Crystal; Space group; Theory; Remark; Result
orthorhombic LaMoO3; Pnma; HSE06; -; magnetic moment 0.00 μB/formula unit
trigonal MnO6SnV; P-31c; r2SCAN+U+rVV10; the magnetic order is undecided; magnetic moment 4.00 μB per formula unit
trigonal Hf2SnTe10V2; P-3m1; LDA; another spin order may be lower; net moment 2.45 μB/formula unit
CoSnBiSb; Pm; mBEEF; another spin order may be lower; net magnetic moment 1.83 μB/formula unit
monoclinic In6Se4Te11; Cm; r2SCAN+rVV10; -; total magnetic moment 0.00 μB/formula unit
tetragonal Ni3PdZn4; P4/mmm; r²SCAN; -; magnetic moment per formula unit 0.00 μB
Zr3Pt4Sb4; Cm; r²SCAN; -; total magnetic moment 0.00 μB/formula unit
cubic sodium borofluoride; P-43m; r²SCAN; -; net moment 0.00 μB/formula unit